Calculated properties

| compound | space group | case | method | unrelaxed formation energy [eV] | change of net moment [μB] |
|---|---|---|---|---|---|
| PdSn3 | No. 64 | neutral missing Pd atom, Pd-rich | r2SCAN | 1.75 | 0.0 |